{"compound": "BaMg2Ru2O7", "space_group": "I4/mmm", "method": "r2SCAN meta-GGA", "field gradient Vzz (Ba) [×10²¹ V/m²]": -5.58, "field gradient's asymmetry (Ba)": 0.00, "quadrupole coupling size (Ba) [MHz]": 31.8, "highest NQR line (Ba) [MHz]": 15.9, "field gradient Vzz (Mg) [×10²¹ V/m²]": 1.17, "field gradient's asymmetry (Mg)": 0.00}
{"compound": "Hf2Pd2InBi", "space_group": "I-42d", "method": "r2SCAN meta-GGA", "field gradient Vzz (Hf) [×10²¹ V/m²]": -8.78, "field gradient's asymmetry (Hf)": 0.98, "quadrupole coupling size (Hf) [MHz]": 715, "highest NQR line (Hf) [MHz]": 137, "field gradient Vzz (In) [×10²¹ V/m²]": -1.58, "field gradient's asymmetry (In)": 0.00}
{"compound": "rhombohedral ordered BaHf0.5Ti0.5S3", "space_group": "R-3m, No. 166", "method": "r2SCAN meta-GGA", "field gradient Vzz (Hf) [×10²¹ V/m²]": -5.92, "field gradient's asymmetry (Hf)": 0.00, "quadrupole coupling size (Hf) [MHz]": 483, "highest NQR line (Hf) [MHz]": 103}
{"compound": "tetragonal LaRh2Ge2", "space_group": "I4/mmm, No. 139", "method": "r2SCAN meta-GGA", "field gradient Vzz (Ge) [×10²¹ V/m²]": 6.04, "field gradient's asymmetry (Ge)": 0.00, "quadrupole coupling size (Ge) [MHz]": 28.6, "highest NQR line (Ge) [MHz]": 4.77}
{"compound": "ZnGaVO4", "space_group": "C2/m", "method": "r2SCAN+U", "field gradient Vzz (Zn) [×10²¹ V/m²]": 1.27, "field gradient's asymmetry (Zn)": 0.48, "quadrupole coupling size (Zn) [MHz]": 3.76, "highest NQR line (Zn) [MHz]": 1.08, "field gradient Vzz (V) [×10²¹ V/m²]": -8.41, "field gradient's asymmetry (V)": 0.37}
{"compound": "tetragonal CaLa4Se5", "space_group": "I4/m, No. 87", "method": "r2SCAN+rVV10", "field gradient Vzz (Ca) [×10²¹ V/m²]": 0.74, "field gradient's asymmetry (Ca)": 0.00, "quadrupole coupling size (Ca) [MHz]": 0.734, "highest NQR line (Ca) [MHz]": 0.157, "field gradient Vzz (La) [×10²¹ V/m²]": 1.13, "field gradient's asymmetry (La)": 0.40}
{"compound": "Ba2In2Ge", "space_group": "C2/m", "method": "r2SCAN meta-GGA", "field gradient Vzz (Ge) [×10²¹ V/m²]": -6.14, "field gradient's asymmetry (Ge)": 0.24, "quadrupole coupling size (Ge) [MHz]": 29.1, "highest NQR line (Ge) [MHz]": 4.83}
{"compound": "double perovskite Cs2AgAuCl6", "space_group": "I4/mmm, No. 139", "method": "r2SCAN+rVV10", "field gradient Vzz (Cs) [×10²¹ V/m²]": 1.94, "field gradient's asymmetry (Cs)": 0.00, "quadrupole coupling size (Cs) [MHz]": 0.161, "highest NQR line (Cs) [MHz]": 0.034, "field gradient Vzz (Ag) [×10²¹ V/m²]": -13.8, "field gradient's asymmetry (Ag)": 0.00}
{"compound": "monoclinic Na3Mn3GeO8", "space_group": "C2/m, No. 12", "method": "r2SCAN+U", "field gradient Vzz (Ge) [×10²¹ V/m²]": 10.0, "field gradient's asymmetry (Ge)": 0.28, "quadrupole coupling size (Ge) [MHz]": 47.5, "highest NQR line (Ge) [MHz]": 7.87}
{"compound": "monoclinic RbNiNpS4", "space_group": "P2_1/m, No. 11", "method": "r2SCAN meta-GGA", "field gradient Vzz (Rb) [×10²¹ V/m²]": 3.12, "field gradient's asymmetry (Rb)": 0.03, "quadrupole coupling size (Rb) [MHz]": 10.1, "highest NQR line (Rb) [MHz]": 5.04, "field gradient Vzz (Ni) [×10²¹ V/m²]": 5.76, "field gradient's asymmetry (Ni)": 0.78}
{"compound": "chalcopyrite LiGaTe2", "space_group": "I-42d, No. 122", "method": "r2SCAN+rVV10", "field gradient Vzz (Li) [×10²¹ V/m²]": 0.054, "field gradient's asymmetry (Li)": 0.00, "quadrupole coupling size (Li) [MHz]": 0.052, "highest NQR line (Li) [MHz]": 0.026, "field gradient Vzz (Ga) [×10²¹ V/m²]": 0.42, "field gradient's asymmetry (Ga)": 0.00}
{"compound": "monoclinic BiSbS3", "space_group": "C2/m, No. 12", "method": "r2SCAN+rVV10", "field gradient Vzz (Bi) [×10²¹ V/m²]": 17.5, "field gradient's asymmetry (Bi)": 0.34, "quadrupole coupling size (Bi) [MHz]": 179, "highest NQR line (Bi) [MHz]": 29.5, "field gradient Vzz (Sb) [×10²¹ V/m²]": -15.5, "field gradient's asymmetry (Sb)": 0.16}